| Formula | Space group | Theory | Result |
|---|---|---|---|
| BaCd₄Al₁₂TeSe₈S₁₂ | Fmm2, No. 42 | r2SCAN meta-GGA | cell volume V 3829 Å³; number of formula units Z 4; volume per atom 25.19 Å³ |
| HfSiC₂ | R3m, No. 160 | PET-MAD-S 1.6 (machine-learned potential) | unit cell volume (hexagonal axes) 157.1 Å³; number of atoms in the cell 12; volume per atom 13.10 Å³ |